Li₆Sr₃Nb₂O₁₁ (Pmma, No. 51) | DFT (r2SCAN) | m*h,a: 1.3 m_0 | hole effective mass along [001]: 4.7 m_0
Ba₃PaPu₂O₉ (C2/m, No. 12) | DFT (r2SCAN) | hole mass along the b-axis: 47 m_0 | effective mass of holes in a direction inclined at 20° to [101]: 47 m_0
C₁₀H₂F₄O₂S (P-1, No. 2) | r2SCAN+rVV10 | hole effective mass mh* at 11° from [001]: 4.0 m_0 | mh* (23° from b*): 7.1 m_0 | hole effective mass mh* at 4° from the (100) normal: 33 m_0
Na2PbUTe4 (P2/m) | r2SCAN+rVV10 | hole mass along the b-axis: 0.43 m_0 | hole effective mass along [101]: 29 m_0
CsKSnSe₂S (C2/m, No. 12) | r2SCAN+rVV10 | hole mass along the b-axis: 0.80 m_0 | hole effective mass at 10° from the normal to the ab plane: 2.2 m_0 | valence-band hole effective mass at an angle of 10° to a: 8.0 m_0
Rb₂Zr(AsO₄)₂ (P-3, No. 147) | DFT (r2SCAN) | mh (∥ ab): 16 m_0 | hole effective mass along [001]: 24 m_0
Li₂Mn₃CrO₈ (C2/m, No. 12) | r2SCAN+U | hole effective mass at 26° from the normal to the ab plane: 1.1 m_0 | hole mass along the b-axis: 2.7 m_0 | effective mass of holes in a direction inclined at 6° to [10−1]: 18 m_0
ZnGeO₃ (Pnma, No. 62) | DFT (r2SCAN) | hole effective mass along [001]: 1.8 m_0 | hole mass along the b-axis: 5.1 m_0 | m*h,a: 5.1 m_0